DFT results

Compound	Space group	Case	Method	Remark	Result
orthorhombic Cu<sub>3</sub>Ti<sub>2</sub>Zr<sub>3</sub>	Immm	-	r²SCAN	-	electric field gradient (EFG) V<sub>zz</sub> at titanium nuclei -1.92 ×10²¹ V/m²; EFG asymmetry parameter η at the Ti site 0.39; modulus of the titanium nuclear quadrupole coupling e²Qq/h 11.4 MHz; highest-frequency Ti NQR line 2.41 MHz
melilite-type distrontium zinc disilicate	-	(110) face, Sr termination above 2 O, from the bulk band edges	HSE06	-	conduction band minimum below the vacuum level 0.28 eV
tetragonal Mg<sub>2</sub>SSe	I-42d	(001)-plane biaxial strain: -2%	PBE0	-	computed E<sub>g</sub> (direct) 4.719 eV
monoclinic C<sub>40</sub>H<sub>16</sub>Br<sub>2</sub>N<sub>8</sub>O<sub>2</sub>	C2	-	r2SCAN+rVV10	-	average C Bader charge 0.24 e; average H Bader charge 0.17 e; average O Bader charge -1.22 e; average N Bader charge -1.23 e; average Br Bader charge -0.07 e
orthorhombic ZnCa<sub>2</sub>BaS<sub>4</sub>	Cmcm	point defect Va<sub>S</sub>, Wyckoff position 4a (0, 0, 0)	r2SCAN with HSE06 band edges	further charges may be stable; The perfect crystal gains by a distortion that a defect or a carrier set off in another calculation, so it is probably unstable at 0 K, and these numbers are for the undistorted form	unpaired electron count at charge +2 0.00; unpaired electron count at charge +1 1
MgZnSeS	R3m	at 300 K	r²SCAN	-	cutoff frequency for 50% of the phonon heat transport in 100 nm grains 77 cm-1; cutoff frequency for 90% of the phonon heat transport in 100 nm grains 161 cm-1
Y3Co2Pt	P4/mmm	-	r2SCAN with spin–orbit coupling	-	Pt orbital moment for magnetization along the c axis -0.007 μ_B; Co orbital moment for magnetization along the c axis 0.051 μ_B; orbital moment per Co atom (M ∥ a) 0.055 μ_B
orthorhombic TlLiNa<sub>2</sub>Br<sub>4</sub>	Cmcm	-	r2SCAN+rVV10	-	computed bandgap 4.44 eV
hexagonal BiInTi<sub>6</sub>	P-6m2	-	HSE06	doubtful: the cell and its end members may not have kept one structure	formation energy referenced to the P63/mmc phases of Ti<sub>3</sub>In and Ti<sub>3</sub>Bi -6.460 meV per atom
tetragonal SrPO<sub>3</sub>	I4/mmm	-	r²SCAN	-	median ħω of optical transitions 7.358 eV
NaAg2AsS4	I-42m	-	r²SCAN	-	electron effective mass in the ab plane 0.32 m₀; c-axis electron effective mass 0.26 m₀
cubic AlAgScLi	F-43m	-	r²SCAN	-	lowest optical phonon frequency at Γ (imaginary shown as negative) 179.0 cm-1